Compound, Space group, Case, Method, Remark, Result
Ag4In2Ga5, "Immm, orthorhombic", -, r²SCAN, -, formation energy per atom 0.1 eV atom⁻¹
La6CoSn2, "P-62m, hexagonal", -, HSE06, doubtful: it includes the strain energy of another functional's geometry, formation energy per atom -0.4 eV atom⁻¹
SnGeSeTe, R3m, -, r²SCAN, -, formation energy per atom -0.2 eV atom⁻¹
alpha-quartz SiO2, P3221, Ge on Si's site next to S on O's site, r²SCAN, Ge_Si–S_O(+3) may not be converged; the host may rearrange around Ge_Si–S_O(+3), trap level E_t − E_v (+/3+) -0.48 eV
amorphous Ge23In18Se52Te7, -, -, r2SCAN+rVV10, a learned potential made the glass, mass density (ρ) 5.120 g/cm^3; modulus of elasticity 28.544 GPa; average coordination number 3.223; average nearest-neighbor bond length 2.595 Å; ΔE_f -0.327 eV atom⁻¹
CrTiF6, "C2/m, monoclinic", -, r2SCAN+U, -, nearest-neighbour bond length d(Cr–F) 1.91 Å; nearest-neighbour bond length d(Ti–F) 1.96 Å
Ba3V4O13, "C2/c, monoclinic", "neutral missing vanadium atom, 8f site at (0.09, 0.19, -0.0), V-rich conditions", r²SCAN, -, ΔE_f without atomic relaxation 16.71 eV; change in total magnetic moment 1 μ_B
Fe2(OH)3Cl, C2/m, -, r2SCAN+U, -, "n(Cl 3p) per atom summed over filled states 5.6; chlorine 3p band centre (filled states only, valence band top at zero) -3.88 eV"
KCaCoH6, "F-43m, cubic", -, r²SCAN, -, lowest q = 0 optical phonon frequency ν_opt (minus sign if imaginary) 148.3 1/cm; mean electronic dielectric constant ε_∞ 3.486; long-wavelength index of refraction (isotropic average) 1.867; Δn (n_e − n_o) 0.000
Ca2AlSi3, "Imm2, orthorhombic", -, r²SCAN, -, electronic DOS in a window of about ±0.2 eV centered on the Fermi energy 0.288 states/eV per atom; intraband plasma frequency ω_p (isotropic average) 4.185 eV; direction-averaged ρλ 20.16 10⁻¹⁶ Ω m²
M'-LuTaO4, P2/c, "F on O's site, site 4g at 0.25 0.08 0.59", HSE06, -, trap level E_t − E_v (0/+) 4.87 eV; trap depth E_c − E_t (0/+) 0.88 eV; trap level E_t − E_v (-/0) 5.39 eV; trap depth E_c − E_t (-/0) 0.37 eV
CuGe2P3, "Cc, monoclinic", negative charge carriers (e⁻), r2SCAN + spin-orbit coupling, "The undoped crystal's own electrons and holes change the coefficient by 10 μV/K or more up to 10¹⁸ per cm³ at 300 K, up to 10¹⁹ at 600 K and up to 10²⁰ at 900 K, and the second set's often at heavier doping and lower temperature too. Those values hang on the gap, and on giving electrons and holes the same relaxation time. r2SCAN usually makes a gap too narrow. HSE06 gives these bands a gap of 0.64 eV", peak thermoelectric power factor per relaxation time at room temperature 10 ×10¹⁰ W/(m K² s); peak thermoelectric power factor per relaxation time at 600 K 40 ×10¹⁰ W/(m K² s); peak thermoelectric power factor per relaxation time at 900 K 76 ×10¹⁰ W/(m K² s)
Pt2GeSi2, "P2_1/m, monoclinic", -, r²SCAN, -, electric field gradient (EFG) V_zz at germanium nuclei 9.48 ×10²¹ V/m²; Ge-site field-gradient asymmetry parameter 0.63; Ge quadrupolar coupling constant C_Q (absolute value) 44.9 MHz; highest NQR transition frequency for Ge 7.24 MHz
CaBiO2Cl, "P2_1/m, monoclinic", calculated at 600 K, r²SCAN, -, lattice thermal conductivity (k_L) 1.6 W/m-K; phonon thermal conductivity of the isotopically pure crystal 1.7 W/m-K; lattice thermal conductivity at a grain size of 100 nm 1.4 W/m-K; lattice contribution to the thermal diffusivity 0.82 mm²/s; volumetric heat capacity at constant volume 2.01 MJ/(m³ K); heat-capacity-weighted phonon–phonon linewidth in per cent of frequency 7.8
HfZr2CoNi2Al3, "Amm2, orthorhombic", -, PBEsol, -, V/N 15 A^3/atom
hexagonal MoTe2 (0001) covered by ZnTe (110), -, -, r2SCAN+rVV10, -, ideal work of separation (W_sep) 0.214 J/m²; closest atomic contact across the interface 3.83 Å; interfacial dipole -0.0175 eV